1. Ti2Pd9Sn (P4/mmm): r2SCAN E_above_hull 0.0 meV per atom, atomisation energy per atom 4.74 eV per atom, density of states at the Fermi level 0.14 per eV per atom, bare Sommerfeld coefficient 3.8 mJ/(mol K²), volumetric mass density 10.69 g cm⁻³, DFT+SOC formation energy -0.605 eV per atom
2. Cs2 Li1 Nb1 S4 (P-1): r2SCAN+rVV10 S_vib at 50 K 58.4 J/(mol K), S_vib at 100 K 129.6 J/(mol K), S_vib at 200 K 230.4 J/(mol K), S_vib at 298 K 300.0 J/(mol K), S_vib at 600 K 432.0 J/(mol K), S_vib at 1000 K 532.0 J/(mol K)
3. Co3 Cu1 Hf8 (C222): r2SCAN E_above_hull 74 meV per atom, atomisation energy per atom 5.92 eV per atom, density of states at the Fermi level 0.78 per eV per atom, bare Sommerfeld coefficient 22.1 mJ/(mol K²), volumetric mass density 12.76 g cm⁻³, DFT+SOC formation energy -0.179 eV per atom
4. B4 Mn3 (Immm): PBEsol+DMFT electronic specific heat coefficient Cel/T 101.50 mJ/(mol K²)
5. Ag1 In1 Se1 Te1 (R3m): r2SCAN+rVV10 S_vib at 50 K 46.0 J/(mol K), S_vib at 100 K 91.6 J/(mol K), S_vib at 200 K 152.8 J/(mol K), S_vib at 298 K 190.8 J/(mol K), S_vib at 600 K 259.6 J/(mol K), S_vib at 1000 K 310.4 J/(mol K)
6. In1 O1 Sc2 Ti1 (P4/mmm), at the lattice parameters of Sc2TiAlO: PBEsol+DMFT electronic specific heat coefficient Cel/T 15.095 mJ/(mol K²)
7. Ta1 Ti2 W5 (C2/m), under biaxial strain of +1.5% in the (001) plane: PBEsol+DMFT electronic specific heat coefficient Cel/T 17.488 mJ/(mol K²)
8. YScPt4Ga2 (P-6m2): r2SCAN E_above_hull 20 meV per atom, atomisation energy per atom 5.68 eV per atom, density of states at the Fermi level 0.50 per eV per atom, bare Sommerfeld coefficient 9.36 mJ/(mol K²), volumetric mass density 12.24 g cm⁻³, DFT+SOC formation energy -1.087 eV per atom
9. MnAl (P4/mmm), at 15 GPa: PBEsol+DMFT electronic specific heat coefficient Cel/T 32.18 mJ/(mol K²)
10. O3 Pt1 Sr1 (Cmcm): PET-OMAD-S (machine-learned potential) lowest ω_opt(Γ) (< 0 if imaginary) 102.9 cm-1, average linear CTE at 300 K 7.490 ppm/°C, Grüneisen γ(300 K) 1.301, molar heat capacity at constant pressure and 300 K 98.80 J/(mol K), standard entropy at 298.15 K 102.60 J/(mol K)
11. Co1 Ga3 Rh2 (P4/mmm): r2SCAN E_above_hull 2 meV per atom, atomisation energy per atom 4.57 eV per atom, density of states at the Fermi level 0.28 per eV per atom, bare Sommerfeld coefficient 3.96 mJ/(mol K²), volumetric mass density 10.11 g cm⁻³
12. TaMoZnPt (Pmmm): PBEsol+DMFT electronic specific heat coefficient Cel/T 8.164 mJ/(mol K²)
13. Cu1 S4 Zn3 (P-43m): PBEsol+DMFT electronic specific heat coefficient Cel/T 7.240 mJ/(mol K²)
14. B2 Nb1 W1 (Amm2): PBEsol+DMFT electronic specific heat coefficient Cel/T 3.880 mJ/(mol K²)
15. Ir8 Rh1 (I4/mmm): r2SCAN E_above_hull 0.0 meV per atom, atomisation energy per atom 6.95 eV per atom, density of states at the Fermi level 0.85 per eV per atom, bare Sommerfeld coefficient 18.09 mJ/(mol K²), volumetric mass density 21.4 g cm⁻³, DFT+SOC formation energy -0.018 eV per atom
16. Ge2 Si2 Ti5 (Cmce): r2SCAN E_above_hull 25 meV per atom, atomisation energy per atom 5.26 eV per atom, density of states at the Fermi level 0.67 per eV per atom, bare Sommerfeld coefficient 14.13 mJ/(mol K²), volumetric mass density 5.13 g cm⁻³